1. Ba₃Sn₂O₇ [Cmmm]: PBEsol volume of the unit cell (Z = 2) 373.3 Å³, volume per atom 15.55 Å³